First-principles data

Task: estimate the r²SCAN result for CaPdCu4 intermetallic (No. 187).
Answer: E_hull 0.0 meV atom⁻¹, crystal binding energy relative to isolated atoms 3.87 eV per atom, N(E_F) 0.30 per eV per atom, bare Sommerfeld coefficient 4.20 mJ/(mol K²) and mass per unit volume 7.24 g/cm^3

Q: What does r²SCAN give for yttrium osmium phosphide (YOs4P12) (No. 204)?
A: The E_hull is 48 meV atom⁻¹, the crystal binding energy relative to isolated atoms is 5.20 eV per atom, the N(E_F) is 0.26 per eV per atom, the bare Sommerfeld coefficient is 10.5 mJ/(mol K²), the mass per unit volume is 7.69 g/cm^3 and the energy of formation including the spin-orbit interaction is -0.648 eV per atom.